Calculations on Mg3PoSe2 in Cmc21 with r²SCAN+rVV10 yield a cell volume of 700.1 Å³, a number of atoms in the cell of 24 and a volume per atom of 29.17 Å³. Calculations on AlAs3In3N in P3m1 with PET-MAD-S 1.6 (machine-learned potential) yield a conventional cell volume (Z = 1) of 187.3 Å³. With AM05, we obtain for BO2Rb in R-3c a cell volume (hexagonal axes) of 1206 Å³ and a number of atoms in the cell of 72. With r2SCAN meta-GGA, we obtain for K2InBiBr6 in R3 a cell volume (hexagonal axes) of 1166 Å³ and a number of atoms in the cell of 30. With r²SCAN+rVV10, we obtain for intermetallic Sr2CaRh in Cmcm a unit cell volume of 549.9 Å³, a number of atoms in the cell of 16 and a volume per atom of 34.37 Å³. With rev-vdW-DF2, we obtain for AuBrCl2 in C2/m a unit-cell volume of 454.2 Å³ and a number of formula units Z of 4. With DFT (PBE), we obtain for BrClCuNa in R3m (remark: doubtful) a unit cell volume (hexagonal axes) of 271.3 Å³ and a number of atoms in the cell of 12. Calculations on AsIn2Sb in P3m1 with DFT (PBE) yield a volume of the unit cell of 132.1 Å³, a number of atoms in the cell of 4 and a volume per atom of 33.03 Å³. Calculations on the lithium rhodium hydride Li3RhH6 in C2/m with r2SCAN meta-GGA yield a volume of the conventional unit cell of 156.3 Å³ and a number of atoms in the cell of 20. With r²SCAN+rVV10, we obtain for the lead zirconium oxide Pb3ZrO5 in P-1 a volume of the unit cell of 1215 Å³, a number of formula units Z of 8 and a volume per atom of 16.88 Å³. With r²SCAN+rVV10, we obtain for the beryllium tin sulfide Be4SnS4 in R3m a volume of the conventional unit cell (hexagonal axes) of 432.0 Å³, a number of formula units Z of 3 and a volume per atom of 16.00 Å³. Calculations on the indium gallium bismuth antimonide InGaBiSb in R3m with r²SCAN+rVV10 yield a volume of the conventional unit cell (hexagonal axes, 12 atoms) of 396.6 Å³. With DFT (PBEsol), we obtain for Cd4Se3S in Cm a cell volume of 437.8 Å³ and a number of atoms in the cell of 16. With r2SCAN meta-GGA, we obtain for NbRuCu4 in F-43m a unit-cell volume (24 atoms) of 302.7 Å³. Calculations on AsCdPPb in R3m with DFT (PBEsol) yield a cell volume V (hexagonal axes, Z = 3) of 335.0 Å³. Calculations on the calcium magnesium plutonium nitride Ca2Mg2PuN4 in C2/m with r2SCAN meta-GGA yield a unit cell volume of 272.9 Å³, a number of formula units Z of 2 and a volume per atom of 15.16 Å³. With DFT-LDA, we obtain for the lead cadmium tin selenide PbCdSn2Se4 in Pmmm a unit-cell volume of 201.3 Å³ and a number of formula units Z of 1. Calculations on the calcium lanthanum cadmium silicide CaLaCd2Si2 in Imm2 with DFT (PBEsol) yield a conventional cell volume of 557.7 Å³, a number of formula units Z of 4 and a volume per atom of 23.24 Å³. Calculations on intermetallic Ba6Ca in R-3m with r2SCAN meta-GGA yield a unit-cell volume (hexagonal axes, Z = 3) of 1302 Å³ and a volume per atom of 61.99 Å³. With DFT (PBEsol), we obtain for SSeZn2 in P-4m2 a cell volume of 83.16 Å³ and a number of formula units Z of 1. Calculations on AlCrMoO6 in P42nm with r²SCAN+U yield a cell volume of 179.1 Å³ and a number of atoms in the cell of 18. Calculations on Ca in I4/mmm with r2SCAN meta-GGA yield a unit cell volume of 86.64 Å³ and a number of atoms in the cell of 2. With DFT (PBEsol), we obtain for rock-salt CSi a unit cell volume of 65.70 Å³ and a number of atoms in the cell of 8. With DFT (PBEsol), we obtain for Na2GeBrCl3 in Amm2 a unit cell volume (14 atoms) of 360.7 Å³.